Computed values

r2SCAN gives ErNiGa (No. 62) a shear modulus of elasticity of 31.2 GPa, an elastic modulus of 85.1 GPa, a Poisson's ratio σ of 0.36, a density ρ of 9.51 g/cm3, a bulk modulus (K) of 104 GPa and an elastic anisotropy (universal index) of 1.4.